First-principles data

| formula | symmetry | method | remark | result |
|---|---|---|---|---|
| BiMnNa | P4/nmm | GGA-PBE | - | cell volume V (6 atoms) 154.1 Å³ |
| TlCo2Lu | Pmma | r²SCAN | - | cell volume V 142.2 Å³; number of atoms in the cell 8 |
| CsCl-type CuY | - | GGA-PBEsol | - | cell volume V 40.16 Å³; number of atoms in the cell 2 |
| PbBeSSe | P3m1 | rev-vdW-DF2 | - | cell volume V (Z = 1) 97.05 Å³ |
| Zr2N2Se | P-3m1 | r2SCAN+rVV10 | - | cell volume V 76.20 Å³; number of formula units Z 1 |
| Ti2ThO6 | C2/c | GGA-PBE | - | cell volume V 445.7 Å³; number of formula units Z 4; volume per atom 12.38 Å³ |
| SnPdCu2 | P21/m | GGA-PBEsol | - | cell volume V (Z = 2) 115.8 Å³ |
| ordered Ti0.5Hf0.5VN2 | P3m1 | PET-OMat-S (machine-learned potential) | - | cell volume V 92.26 Å³; number of atoms in the cell 8 |
| In2AlPSb2 | I-4m2 | PBEsol+D3 | - | cell volume V (Z = 2) 346.0 Å³ |
| HfNb2 | P-62m | r²SCAN | - | cell volume V (Z = 2) 117.9 Å³ |
| Co3Ge | I4/mmm | HSE | doubtful | cell volume V 96.79 Å³; number of atoms in the cell 8 |
| PbGeSi | P-3m1 | HISS | - | cell volume V (Z = 2) 157.4 Å³ |
| MgAl | Fd-3m | WC | - | cell volume V 305.6 Å³; number of atoms in the cell 16 |
| NiRh3Al5O | P-4m2 | GGA-PBEsol | - | cell volume V 512.0 Å³; number of formula units Z 4 |
| cubic TiSrO3 | - | LDA | - | cell volume V 57.73 Å³; number of formula units Z 1; volume per atom 11.55 Å³ |
| Sn2LaBaO6 | R32 | GGA-PBE | - | cell volume V (hexagonal axes, 30 atoms) 453.4 Å³ |
| NiTiSb | F-43m | GGA-PBEsol | - | cell volume V 202.5 Å³; number of formula units Z 4 |
| HfZrVN3 | P3m1 | r²SCAN | not the ground state; doubtful | cell volume V (Z = 1) 64.86 Å³; volume per atom 10.81 Å³ |
| Ni3MoAs3 | P63mc | r2SCAN+rVV10 | - | cell volume V 202.0 Å³; number of atoms in the cell 14 |
| SrRbH2F | P4/mmm | WC | - | cell volume V (Z = 1) 105.3 Å³ |
| Pb3CdS2Se2 | R3m | GGA-PBEsol | - | cell volume V (hexagonal axes, Z = 3) 609.4 Å³ |
| TaNF2 | P63/mmc | r2SCAN+rVV10 | - | cell volume V 120.2 Å³; number of atoms in the cell 8 |
| VMg4O5 | Immm | r²SCAN | - | cell volume V 188.4 Å³; number of atoms in the cell 20; volume per atom 9.420 Å³ |
| Ag4CaSb | F-43m | OFR2 | - | cell volume V 489.3 Å³; number of formula units Z 4 |